Computed values

Gd2Ru2O7 (Fd-3m) by r²SCAN -> average atomic basin volume of gadolinium from Bader analysis 13.9 Å3, average atomic basin volume of ruthenium from Bader analysis 11.1 Å3, average atomic basin volume of oxygen from Bader analysis 12.0 Å3
Nb-V-Mo-Ru compound NbVMoRu (F4̄3m, cubic) by r²SCAN -> average Nb Bader charge 0.93 e, average V Bader charge 0.93 e, average Mo Bader charge -0.46 e, average Ru Bader charge -1.40 e